Computed values

| formula | symmetry | method | result | experimental value |
|---|---|---|---|---|
| UMo2O8 | Pban | DFT-HSE06 | sizes of the largest moments within atomic spheres (U) 0.89 μB; sizes of the largest moments within atomic spheres (Mo) 0.13 μB | - |
| La₃Al₂VO₉ | No. 12 | DFT-HSE06 | sizes of the largest moments within atomic spheres (V) 1.46 μB | - |
| K3TiBr6 | P21/c | DFT-HSE06 | sizes of the largest moments within atomic spheres (Ti) 0.87 μB | - |
| Sr₂CuO₂I₂ | No. 139 | DFT-HSE06 | sizes of the largest moments within atomic spheres (Cu) 0.67 μB | - |
| Ba5Co5O13F | Cc | DFT-HSE06 | sizes of the largest moments within atomic spheres (Co) 3.00 μB; sizes of the largest moments within atomic spheres (O) 0.31 μB | Ba5Co5O13F (10H, P63/mmc): ordered moment 0.24 μB (for Co, central octahedral Co3+ site of triplet, approximate) |
| SrLaCoFeO₆ | No. 8 | DFT-HSE06 | sizes of the largest moments within atomic spheres (Fe) 3.85 μB; sizes of the largest moments within atomic spheres (Co) 1.46 μB | - |
| BaNiB2O5 | P1 | DFT-HSE06 | sizes of the largest moments within atomic spheres (Ni) 1.67 μB | - |
| InSnVCl₆ | No. 149 | DFT-HSE06 | sizes of the largest moments within atomic spheres (V) 1.77 μB | - |